Calculations on triclinic Li₂InAlS₂Se₂ (P1, no. 1) with r2SCAN yield a minimum optical phonon frequency ω_min at the Γ point (imaginary modes negative) of 84.04 1/cm. With HSE06, we obtain for orthorhombic TiRu₂RhAl₂ (Cmmm, no. 65) (-1.2% uniaxial strain along [010]) a minimum optical phonon frequency ω_min at the Γ point (imaginary modes negative) of 145.8 1/cm. Calculations on monoclinic GaBrI₂ (Cm, no. 8) with HSE06+D3 yield a minimum optical phonon frequency ω_min at the Γ point (imaginary modes negative) of 27.30 1/cm. With LDA, we obtain for cubic Au₃VTe₄ (P4̄3m, no. 215) a minimum optical phonon frequency ω_min at the Γ point (imaginary modes negative) of 37.14 1/cm.